Simulation summary

Q: What does HSE06 with spin-orbit coupling where it matters, averaged at 300 K, over all directions give for ZnBeTe2 (space group P-4m2)?
A: The ⟨m_h*⟩ (HSE06) is 0.43 mₑ.